Computed values

| crystal | symmetry | system | theory | remark | result |
|---|---|---|---|---|---|
| monoclinic BaMn(PO4)F2 | P21/c | (010) slab, outermost layer O, subsurface Ba | r²SCAN+U | - | specific surface energy 0.74 J/m^2 |
| rhombohedral intermetallic Pd3Cd | R-3m | - | PET-MAD-S 1.6 (machine-learned potential) | - | average volume per atom 15.8 Å3/atom |
| polar orthorhombic zirconium dioxide | - | F_O, 4a position (0.13, 0.43, 0.36), optimal growth conditions for forming this defect | r²SCAN with HSE06 band edges | further charges may be stable | E_form (E_F at midgap) -1.55 eV |
| C6H5BrN2 | P21/c | - | r²SCAN+rVV10 shifted to the HSE06 gap | - | long-wavelength refractive index 1.84; ε_∞ 3.40; index of refraction n for 589 nm light 1.94; birefringence Δn at long wavelengths 0.394; birefringence at 589 nm 0.421; threshold energy for direct absorption of 1 per micrometer 2.72 eV |